Calculated properties

compound & symmetry & system & method & remark & result \\
\hline
Cs2 Se8 Sr1 U3 & R3m, No. 160 & - & r²SCAN+rVV10 & - & other spins edge below the valence band top 1.31 eV; other spins edge above the conduction band bottom 1.12 eV \\
As2 Co1 Ni1 Ti4 & Pm, No. 6 & - & DFT-r2SCAN & - & states at the Fermi level 0.59 per eV per atom \\
NbRu2Ni & P4/mmm & -3.6% biaxial strain in the (100) plane & SevenNet-0 (machine-learned potential) & - & energy relative to the unstrained cell 21.01 meV/atom; mean in-plane stress, positive in tension -6.744 GPa \\
Ba2 Ga7 Ir1 & P4̄m2, No. 115 & - & DFT-r2SCAN & - & plasma frequency 3.73 eV; rms Fermi velocity 5.62 ×10⁵ m/s; resistivity times mean free path 21.9 ×10⁻¹⁶ Ω m²; lowest plasma frequency 2.61 eV; highest plasma frequency 4.18 eV; resistivity times mean free path along best axis 18.2 ×10⁻¹⁶ Ω m² \\
YCrO₃(100)/InP(110) heterostructure & - & - & r²SCAN+rVV10 with HSE06 band edges & - & valence offset (film less substrate) -0.90 eV; conduction offset (film less substrate) 2.16 eV \\
Br2 Cl4 Zr3 & P3m1, No. 156 & - & r²SCAN+rVV10 & - & electron effective mass 0.82 electron masses \\
TbY2AuZn2 & P-3m1 & - & PET-OMat-S (machine-learned potential) & - & formation energy -0.5 eV per atom \\
Ag3PtRh3O8 & C2/m & - & DFT-r2SCAN & - & hole mass (at 3° from a) 2.3 m_e; hole mass (along b) 3.0 m_e; hole mass (at 3° from the normal to the ab plane) 6.7 m_e \\
Ba3 N3 Si1 & R3̄, No. 148 & - & TASK & - & electron effective mass 0.46 electron masses \\
Ba1 Ca4 Sb4 Sr3 & Amm2, No. 38 & - & AM05 & doubtful: it includes the strain energy of another functional's geometry & formation energy -0.9 eV per atom \\
SrCaSn2S4 & P2/m & - & DFT-PBEsol & doubtful & mean electronic relative permittivity 8.436; long-wavelength refractive index (mean over directions) 2.905 \\
NaTl2F3 & Immm & - & DFT-HSE06 & - & theoretical layer band gap 2.41 eV \\